Simulation summary

[r2SCAN meta-GGA] YCo₂B₂ in C2/c: ΔE_hull = 77 meV/atom, atomisation energy per atom = 5.64 eV atom⁻¹, N(E_F) = 0.24 per eV per atom, γ_bare = 2.80 mJ/(mol K²), mass per unit volume = 6.44 g/cc